{"compound": "ScZr3N", "space_group": "Pm-3m", "system": "dilute Nb solute", "method": "DFT-r2SCAN", "heat of solution of Nb [eV]": -0.14, "heat of solution of Nb at saturation [eV]": -0.14, "change of volume by one atom of Nb [Å³]": -4.2}